First-principles data

Ca8Co [Fm-3m] was studied in HSE12s, where its cell volume V (36 atoms) equals 1412 Å³.
BaMgYTaO6 [#216] was studied in HSE06, where its cell volume V (Z = 4) equals 505.2 Å³.